Crystal & Symmetry & Functional & Remark & Result \\
\hline
triclinic Mn3Zr & #1 & r2SCAN & - & net magnetization 0.00 μ_B/atom \\
PdPtGa4 & P4/mmm & r2SCAN & metallic, and in good metals electrons carry most of the heat & B/G 5.84; longitudinal wave velocity 4.03 km/s; transverse acoustic velocity 1.50 km/s; Debye sound velocity v_D 1.71 km/s; θ_D 196 K; minimum phonon thermal conductivity 0.58 W m⁻¹ K⁻¹ \\